Cu₂HgSiTe₃Se [No. 8], nitrogen substituting for tellurium, site 4b at 0.13 0.23 0.76, in the growth that favours it most
functional: r²SCAN+rVV10 with HSE06 band edges
formation energy with Fermi level at valence band top (charge 0): 3.62 eV
formation energy with Fermi level at valence band top (charge -1): 3.65 eV

ordered Cd₀.₅Zn₀.₅O [No. 33], antisite cadmium on the zinc sublattice, in the growth that favours it most
functional: r²SCAN with HSE06 band edges
formation energy with Fermi level at valence band top (charge 0): 0.43 eV

MgTe2O5 [Pbcn], interstitial O, in the growth that favours it most
functional: r²SCAN with HSE06 band edges
remark: further charges may be stable
formation energy with Fermi level at valence band top (charge 0): 2.02 eV
formation energy with Fermi level at valence band top (charge -1): 3.23 eV
formation energy with Fermi level at valence band top (charge -2): 4.65 eV

boron subarsenide (B₆As), carbon substituting for arsenic, in the growth that favours it most
functional: r²SCAN with HSE06 band edges
formation energy with Fermi level at valence band top (charge 0): 2.61 eV
formation energy with Fermi level at valence band top (charge -1): 2.75 eV

Bi₂O₂Se [No. 15], vacancy on the selenium sublattice, in the growth that favours it most
functional: r²SCAN+rVV10 with HSE06 band edges
remark: further charges may be stable; From another starting structure this defect rearranged the whole cell, so a lower form exists, its energies are upper limits, and its levels may be wrong
formation energy with Fermi level at valence band top (charge +2): -1.74 eV
formation energy with Fermi level at valence band top (charge +1): -0.14 eV
formation energy with Fermi level at valence band top (charge 0): 1.47 eV

LiTa₃O₈ [No. 15], cerium substituting for lithium, in the growth that favours it most
functional: r²SCAN with HSE06 band edges
remark: further charges may be stable
formation energy with Fermi level at valence band top (charge +3): -9.95 eV
formation energy with Fermi level at valence band top (charge +2): -7.05 eV
formation energy with Fermi level at valence band top (charge +1): -2.12 eV

ZnAlAsS [No. 160], fluorine substituting for sulfur, in the growth that favours it most
functional: r²SCAN with HSE06 band edges
formation energy with Fermi level at valence band top (charge +1): 0.62 eV
formation energy with Fermi level at valence band top (charge 0): 2.67 eV
formation energy with Fermi level at valence band top (charge -1): 3.89 eV
formation energy with Fermi level at valence band top (charge -2): 6.44 eV
formation energy with Fermi level at valence band top (charge -3): 9.15 eV

CuZn2AlSe4 [I-42m], Mg on Al's site, in the growth that favours it most
functional: r²SCAN with HSE06 band edges
formation energy with Fermi level at valence band top (charge 0): 1.15 eV
formation energy with Fermi level at valence band top (charge -1): 1.26 eV

BiIrS [No. 198], vacancy on the bismuth sublattice, in the growth that favours it most
functional: r²SCAN with HSE06 band edges
formation energy with Fermi level at valence band top (charge +3): 3.05 eV
formation energy with Fermi level at valence band top (charge +1): 3.00 eV
formation energy with Fermi level at valence band top (charge -1): 4.56 eV
formation energy with Fermi level at valence band top (charge -2): 5.54 eV
formation energy with Fermi level at valence band top (charge -3): 7.48 eV

AgAuCl₄ [No. 15], antisite silver on the gold sublattice, in equilibrium with the phases into which the crystal would decompose
functional: r²SCAN+rVV10 with HSE06 band edges
remark: further charges may be stable
formation energy with Fermi level at valence band top (charge 0): 0.87 eV
formation energy with Fermi level at valence band top (charge -1): 2.14 eV
formation energy with Fermi level at valence band top (charge -2): 4.34 eV

C₁₂H₁₈Br₄ [No. 9], fluorine substituting for bromine, site 4a at 0.28 0.33 0.79, in equilibrium with the phases into which the crystal would decompose
functional: r²SCAN+rVV10 with HSE06 band edges
remark: further charges may be stable
formation energy with Fermi level at valence band top (charge 0): 0.60 eV

fergusonite LuNbO₄, magnesium substituting for lutetium, in the growth that favours it most
functional: r²SCAN with HSE06 band edges
formation energy with Fermi level at valence band top (charge -1): 3.19 eV